Simulation summary

Formula; Symmetry; System; Functional; Remark; Result
GaGeS; R-3m; electrons in the conduction band; HSE06 + spin-orbit coupling; -; "highest power factor over relaxation time (with a coefficient of at least 100 microvolt per K, 300 K) 1.6 ×10¹⁰ W/(m K² s); highest power factor over relaxation time (with a coefficient of at least 100 microvolt per K, 600 K) 4.6 ×10¹⁰ W/(m K² s)"
SrTe2; I4/mcm; electrons in the conduction band; HSE06 + spin-orbit coupling; -; highest power factor over relaxation time (with a coefficient of at least 100 microvolt per K, 300 K) 45 ×10¹⁰ W/(m K² s)
DySb; Fm-3m; electrons; HSE06; -; "highest power factor over relaxation time (300 K) 0.96 ×10¹⁰ W/(m K² s); highest power factor over relaxation time (600 K) 3.8 ×10¹⁰ W/(m K² s); highest power factor over relaxation time (900 K) 8.5 ×10¹⁰ W/(m K² s)"
PdBaS2; Cmcm; free holes; r2SCAN + spin-orbit coupling; The undoped crystal's own electrons and holes change the coefficient by 10 μV/K or more up to 10¹⁸ per cm³ at 300 K, up to 10¹⁹ at 600 K and up to 10²⁰ at 900 K, and the second set's often at heavier doping and lower temperature too. Those values, of which some even have their sign reversed, hang on the gap, and on giving electrons and holes the same relaxation time. r2SCAN usually makes a gap too narrow. HSE06 gives these bands a gap of 1.19 eV; "highest power factor over relaxation time (300 K) 16 ×10¹⁰ W/(m K² s); highest power factor over relaxation time (600 K) 29 ×10¹⁰ W/(m K² s); highest power factor over relaxation time (900 K) 34 ×10¹⁰ W/(m K² s)"
Dy2O2S; P-3m1; free holes; r2SCAN + spin-orbit coupling; -; "highest power factor over relaxation time (300 K) 11 ×10¹⁰ W/(m K² s); highest power factor over relaxation time (600 K) 28 ×10¹⁰ W/(m K² s); highest power factor over relaxation time (900 K) 42 ×10¹⁰ W/(m K² s)"
BaSbF5; Pbcm; electrons in the conduction band; r2SCAN + spin-orbit coupling; -; highest power factor over relaxation time (with a coefficient of at least 100 microvolt per K, 300 K) 8.7 ×10¹⁰ W/(m K² s)
K2S5; P212121; holes; r2SCAN + spin-orbit coupling; -; "highest power factor over relaxation time (300 K) 5.2 ×10¹⁰ W/(m K² s); highest power factor over relaxation time (600 K) 7.0 ×10¹⁰ W/(m K² s); highest power factor over relaxation time (900 K) 8.1 ×10¹⁰ W/(m K² s)"
Sr2PO3N; Pnma; free holes; r2SCAN + spin-orbit coupling; -; "highest power factor over relaxation time (300 K) 15 ×10¹⁰ W/(m K² s); highest power factor over relaxation time (600 K) 24 ×10¹⁰ W/(m K² s); highest power factor over relaxation time (900 K) 31 ×10¹⁰ W/(m K² s)"
Ti2Y2O5Se2; I4/mmm; free holes; r2SCAN + spin-orbit coupling; The undoped crystal's own electrons and holes change the coefficient by 10 μV/K or more up to 10¹⁹ per cm³ at 600 K and up to 10²⁰ at 900 K, and the second set's often at heavier doping and lower temperature too. Those values, of which some even have their sign reversed, hang on the gap, and on giving electrons and holes the same relaxation time. r2SCAN usually makes a gap too narrow. HSE06 gives these bands a gap of 1.13 eV; highest power factor over relaxation time (with a coefficient of at least 100 microvolt per K, 300 K) 4.1 ×10¹⁰ W/(m K² s)
ordered Mg0.5Cd0.5Te; Pmn21; electrons in the conduction band; r2SCAN + spin-orbit coupling; -; "highest power factor over relaxation time (300 K) 1.6 ×10¹⁰ W/(m K² s); highest power factor over relaxation time (600 K) 7.1 ×10¹⁰ W/(m K² s); highest power factor over relaxation time (900 K) 20 ×10¹⁰ W/(m K² s)"
Rb2Si2O5; C2/c; electrons in the conduction band; r2SCAN + spin-orbit coupling; -; "highest power factor over relaxation time (300 K) 3.1 ×10¹⁰ W/(m K² s); highest power factor over relaxation time (900 K) 15 ×10¹⁰ W/(m K² s)"
In2Te3; Imm2; electrons in the conduction band; HSE06 + spin-orbit coupling; -; "highest power factor over relaxation time (with a coefficient of at least 100 microvolt per K, 300 K) 1.3 ×10¹⁰ W/(m K² s); highest power factor over relaxation time (with a coefficient of at least 100 microvolt per K, 600 K) 43 ×10¹⁰ W/(m K² s)"
CsBa2Nb3O10; P4/mmm; holes; r2SCAN + spin-orbit coupling; -; highest power factor over relaxation time (with a coefficient of at least 100 microvolt per K, 300 K) 8.0 ×10¹⁰ W/(m K² s)
Ba3IrC3N3; P63/m; free holes; HSE06 + spin-orbit coupling; -; "highest power factor over relaxation time (300 K) 17 ×10¹⁰ W/(m K² s); highest power factor over relaxation time (600 K) 26 ×10¹⁰ W/(m K² s); highest power factor over relaxation time (900 K) 30 ×10¹⁰ W/(m K² s)"
Ga2Ru; Fddd; free holes; r2SCAN + spin-orbit coupling; The undoped crystal's own electrons and holes change the coefficient by 10 μV/K or more up to 10¹⁹ per cm³ at 600 K and up to 10¹⁹ at 900 K, and the second set's often at heavier doping and lower temperature too. Those values hang on the gap, and on giving electrons and holes the same relaxation time. HSE06 gives these bands a gap of 0.59 eV; "highest power factor over relaxation time (with a coefficient of at least 100 microvolt per K, 300 K) 2.0 ×10¹⁰ W/(m K² s); highest power factor over relaxation time (with a coefficient of at least 100 microvolt per K, 600 K) 11 ×10¹⁰ W/(m K² s)"
In7AlSb8; F-43m; electrons; r2SCAN + spin-orbit coupling; The undoped crystal's own electrons and holes change the coefficient by 10 μV/K or more up to 10¹⁸ per cm³ at 600 K and up to 10¹⁸ at 900 K, and the second set's often at heavier doping and lower temperature too. Those values hang on the gap, and on giving electrons and holes the same relaxation time. r2SCAN usually makes a gap too narrow. HSE06 gives these bands a gap of 0.38 eV; "highest power factor over relaxation time (300 K) 1.4 ×10¹⁰ W/(m K² s); highest power factor over relaxation time (600 K) 12 ×10¹⁰ W/(m K² s); highest power factor over relaxation time (900 K) 30 ×10¹⁰ W/(m K² s)"